Computed values

Task: estimate the r2SCAN meta-GGA result for Ag2SO4 in I-42m.
Answer: strongest Raman line 955 cm-1, strongest Raman line percent of area 64, strongest Raman line efficiency 200 ×10⁻⁹ per cm per sr, total Raman efficiency 320 ×10⁻⁹ per cm per sr and mean electronic permittivity 3.12

Task: estimate the r²SCAN+rVV10 and r²SCAN result for W3MoSe2S6 in P-6m2.
Answer: strongest Raman line 351 cm-1, strongest Raman line percent of area 29, strongest Raman line efficiency 1300 ×10⁻⁹ per cm per sr, total Raman efficiency 4600 ×10⁻⁹ per cm per sr and mean electronic permittivity 11.29

Task: estimate the r2SCAN meta-GGA result for SmMg2H7 in P41212.
Answer: strongest Raman line 622 cm-1, strongest Raman line percent of area 15, strongest Raman line efficiency 360 ×10⁻⁹ per cm per sr, total Raman efficiency 2400 ×10⁻⁹ per cm per sr and mean electronic permittivity 5.77

Experimentally, Sb2S3 (Pnma) has an electronic permittivity of 7.2 (orthorhombic, in the basal plane).
Task: estimate the r²SCAN+rVV10 and r²SCAN result for stibnite Sb2S3.
Answer: strongest Raman line 285 cm-1, strongest Raman line percent of area 16, strongest Raman line efficiency 13000 ×10⁻⁹ per cm per sr, total Raman efficiency 80000 ×10⁻⁹ per cm per sr and mean electronic permittivity 11.17